First-principles data

| crystal | symmetry | functional | remark | result |
|---|---|---|---|---|
| HfMgAc2O6 | P2_1/c | DFT-HSE06 | - | unit cell volume 273.0 Å³; number of formula units Z 2; volume per atom 13.65 Å³ |
| ReMgBa2O6 | Fm-3m | DFT-r2SCAN | - | unit cell volume 528.0 Å³; number of atoms in the cell 40 |
| KLaTi2O6 | Pmm2 | DFT-r2SCAN | - | unit cell volume 119.5 Å³; number of atoms in the cell 10 |
| GaMo4GeC2 | P-6m2 | PET-OMAD-S (machine-learned potential) | - | unit cell volume 104.3 Å³; number of formula units Z 1 |
| ordered IrGa0.5Al0.5 | P4/mmm | DFT (LDA) | - | unit cell volume (4 atoms) 53.32 Å³ |
| YRh3Ga2 | P6/mmm | r2SCAN+SOC | - | unit cell volume 101.0 Å³; number of formula units Z 1 |
| Ag4CoFePd6 | I4/mmm | GAM | not the ground state | unit cell volume 392.7 Å³; number of formula units Z 2 |
| Ni2AcAs2 | Imm2 | DFT-r2SCAN | - | unit cell volume (Z = 16) 1520 Å³; volume per atom 19.00 Å³ |
| Zr2TaNb | Cmmm | DFT-r2SCAN | - | unit cell volume 161.0 Å³; number of formula units Z 2 |
| VCu2NaS4 | P-42m | SevenNet-l3i5 (machine-learned potential) | - | unit cell volume (8 atoms) 196.8 Å³; volume per atom 24.60 Å³ |
| Ni3Hf4 | P6/mmm | DFT-PBEsol | - | unit cell volume 111.3 Å³; number of atoms in the cell 7; volume per atom 15.90 Å³ |
| Li2B5C2N3 | C222_1 | DFT-r2SCAN | - | unit cell volume 433.9 Å³; number of formula units Z 4 |
| TiMgN2 | P6_3/mmc | SevenNet-l3i5 (machine-learned potential) | - | unit cell volume 80.88 Å³; number of atoms in the cell 8 |
| CoNiCuSn2 | P3m1 | DFT-r2SCAN | - | unit cell volume 77.73 Å³; number of formula units Z 1 |
| In4NSbAs2 | Pmm2 | DFT-HSE06 | - | unit cell volume 207.0 Å³; number of atoms in the cell 8 |
| Ni2PdSi2 | I4/mmm | DFT-r2SCAN | - | unit cell volume 129.8 Å³; number of formula units Z 2 |
| Pb8S3Se5 | Pmmm | DFT-r2SCAN | - | unit cell volume 455.4 Å³; number of formula units Z 1; volume per atom 28.46 Å³ |
| Ga2ReGe | P4_2/mnm | DFT-r2SCAN | - | unit cell volume (16 atoms) 293.4 Å³ |
| RhFeAs | P2_1/m | DFT-r2SCAN | - | unit cell volume 82.56 Å³; number of atoms in the cell 6 |
| RbCsO8BrCl | R3m | DFT-PBEsol | - | unit cell volume (hexagonal axes) 683.6 Å³; number of atoms in the cell 36 |
| Ta2SnSe4 | Imm2 | DFT-PBEsol | - | unit cell volume 319.5 Å³; number of atoms in the cell 14; volume per atom 22.82 Å³ |
| PdNiYb2Sb2 | P-4m2 | mBEEF | doubtful | unit cell volume 131.2 Å³; number of atoms in the cell 6 |
| In2ZnGeN4 | Pc | r2SCAN+rVV10 | - | unit cell volume 211.5 Å³; number of formula units Z 2 |
| Li5NaCl4Br2 | C2/m | DFT (LDA) | - | unit cell volume 424.9 Å³; number of formula units Z 2; volume per atom 17.71 Å³ |
| VTaTiSi6 | P2 | DFT-r2SCAN | - | unit cell volume 123.0 Å³; number of formula units Z 1 |
| RhCeAs | Pnma | r2SCAN+D3 | - | unit cell volume 237.8 Å³; number of formula units Z 4 |
| KAgCu2Br4 | I222 | vdW-DF3-opt2 | - | unit cell volume (Z = 2) 434.1 Å³ |
| ordered PbGe0.5Si0.5 | C2/m | LAK | - | unit cell volume (16 atoms) 530.1 Å³ |
| WZn3N4 | P2_1 | MACE-MPA-0 (machine-learned potential) | - | unit cell volume 207.1 Å³; number of formula units Z 2 |
| ferruccite (NaBF4) | - | MACE-MPA-0+D3(BJ) (machine-learned potential) | - | unit cell volume (24 atoms) 291.2 Å³ |
| wurtzite BeSe | - | DFT-r2SCAN | - | unit cell volume 69.27 Å³; number of atoms in the cell 4 |
| Ni2PtCo2 | R3m | DFT-PBEsol | - | unit cell volume (hexagonal axes, Z = 3) 174.3 Å³ |